First-principles data

HfZr6Nb in Amm2, no. 38
functional: DFT (r2SCAN)
shear modulus μ: 28.9 GPa
E: 79.3 GPa
transverse contraction ratio: 0.37
density: 7.56 g/cm³
B: 102 GPa
universal anisotropy: 1.2

OsPt7BeSi3 in R3m, no. 160
functional: DFT (r2SCAN)
shear modulus μ: 75 GPa
E: 202 GPa